According to r²SCAN+D3(BJ), C4H12Br4FeN [F-43m] has a cell volume of 1320 Å³, a number of atoms in the cell of 88 and a volume per atom of 15.00 Å³.
According to PET-OMat-S+D3(BJ) (machine-learned potential), 3R beta-CuCNS [R3m] has a cell volume V (hexagonal axes) of 200.7 Å³, a number of formula units Z of 3 and a volume per atom of 16.72 Å³.
At the r2SCAN level, tetragonal CaBe2N2 [I4/mcm] shows a volume of the unit cell of 209.6 Å³ and a number of formula units Z of 4.
According to GFN1-xTB (tight binding), orthorhombic Ga3AlPAs3 [Pmm2] has a unit-cell volume of 184.7 Å³ and a number of formula units Z of 1.
At the PBEsol level, monoclinic Cr5W [C2/m] shows a conventional cell volume of 143.9 Å³ and a number of formula units Z of 2.
According to r2SCAN, tetragonal Au4Al3 [I4/mmm] has a cell volume of 230.2 Å³, a number of formula units Z of 2 and a volume per atom of 16.44 Å³.
At the PET-OMAD-S+D3(BJ) (machine-learned potential) level, triclinic C6H8N10O10 [P-1] shows a unit cell volume of 337.2 Å³ and a number of formula units Z of 1.
According to r2SCAN, tetragonal VGe2W3 [P4/mmm] has a cell volume of 89.66 Å³ and a number of atoms in the cell of 6.
At the r2SCAN level, monoclinic Ba2P7I [P2_1/m] shows a unit cell volume (20 atoms) of 545.4 Å³ and a volume per atom of 27.27 Å³.
According to r²SCANh, cubic Sr24Sn3GeO32 [Pm-3m] has a unit cell volume of 1025 Å³ and a number of atoms in the cell of 60.
According to MACE-MPA-0 (machine-learned potential), trigonal ZrSiC2 [P3m1] has a unit-cell volume of 269.5 Å³ and a number of formula units Z of 5.
According to PBE, rhombohedral Sc2InAlO6 [R3] has a volume of the conventional unit cell (hexagonal axes) of 340.1 Å³, a number of formula units Z of 3 and a volume per atom of 11.34 Å³.